First-principles data

Task: estimate the DFT (PBEsol) result for YSc3GaN5 [R3m].
Answer: conventional cell volume (hexagonal axes, Z = 3) 343.0 Å³

Task: estimate the DFT (PBEsol) result for Cd4SSeTe2 [Fmm2].
Answer: cell volume 965.4 Å³ and number of formula units Z 4

Task: estimate the r2SCAN meta-GGA result for EuAuAl6 [P4/mmm].
Answer: cell volume 159.0 Å³ and number of formula units Z 1

Q: What does sX-LDA give for SrTlSCl [R3m]?
A: The volume of the unit cell (hexagonal axes, Z = 3) is 353.5 Å³.

Q: What does DFT (PBEsol) give for Co7Ir [I4/mmm]?
A: The conventional cell volume (Z = 2) is 178.1 Å³.

Task: estimate the N12 result for WMo6 [R-3m].
Answer: unit cell volume (hexagonal axes) 325.8 Å³ and number of atoms in the cell 21

Q: What does DFT-LDA give for GaSbTe3 [R3m]?
A: The volume of the conventional unit cell (hexagonal axes) is 425.8 Å³, the number of atoms in the cell is 15 and the volume per atom is 28.39 Å³.

Q: What does DFT (PBEsol) give for Cu4ZnHgGe2Se6Te2 [Amm2]?
A: The unit cell volume is 751.2 Å³ and the number of formula units Z is 2.

Q: What does SevenNet-0 (machine-learned potential) give for Sr2AlO4 [I4/mmm]?
A: The unit cell volume is 185.8 Å³ and the number of atoms in the cell is 14.

Q: What does r2SCAN meta-GGA give for Tb2PdAg [P4/mmm]?
A: The unit cell volume is 90.32 Å³, the number of atoms in the cell is 4 and the volume per atom is 22.58 Å³.

Task: estimate the r2SCAN+rVV10 result for NaCdAs [Pnma].
Answer: unit cell volume 266.0 Å³, number of atoms in the cell 12 and volume per atom 22.17 Å³

Q: What does r2SCAN meta-GGA give for Fe3Rh [P4/mmm]?
A: The conventional cell volume is 50.28 Å³ and the number of formula units Z is 1.